{"formula": "AgSb2F12 (silver(II) hexafluoroantimonate)", "sg": "P-1", "case": "(100) face, top layer F, then 2 F", "xc": "r²SCAN+rVV10", "direction-averaged surface stress (tensile positive) [N/m]": 0.2}
{"formula": "Zn2WO4(110) surface", "sg": "C2/c", "case": "top layer Zn, then O", "xc": "r²SCAN+U", "direction-averaged surface stress (tensile positive) [N/m]": -0.7}
{"formula": "PbPo", "sg": "Fm-3m", "case": "(110) surface, ending in PbPo over PbPo", "xc": "r²SCAN+rVV10", "direction-averaged surface stress (tensile positive) [N/m]": 0.5}
{"formula": "YPtGa", "sg": "Pnma", "case": "(100) surface, ending in Y over Ga", "xc": "r2SCAN meta-GGA", "direction-averaged surface stress (tensile positive) [N/m]": 0.8}
{"formula": "SrFe2As2", "sg": "I4/mmm", "case": "(101) surface, ending in half a plane of Sr over Fe", "xc": "r2SCAN meta-GGA", "direction-averaged surface stress (tensile positive) [N/m]": 0.0}
{"formula": "Cu3Au-type TiPt3(110) surface", "case": "top layer half a plane of TiPt, then 2 Pt", "xc": "r2SCAN meta-GGA", "direction-averaged surface stress (tensile positive) [N/m]": 3.4}
{"formula": "YHg2", "sg": "P6/mmm", "case": "(10-10) surface, ending in Hg over Y", "xc": "r2SCAN meta-GGA", "direction-averaged surface stress (tensile positive) [N/m]": 0.7}
{"formula": "Sc2Zn3(001) surface", "sg": "Cmcm", "case": "top layer Sc2Zn3, then Sc2Zn3", "xc": "r2SCAN meta-GGA", "direction-averaged surface stress (tensile positive) [N/m]": 1.0}